| formula | space group | functional | mean Bader charge (Dy) [e] | mean Bader charge (Mn) [e] |
|---|---|---|---|---|
| Dy₆Mn₂₃ | Fm3̄m, no. 225 | r²SCAN | 1.24 | -0.32 |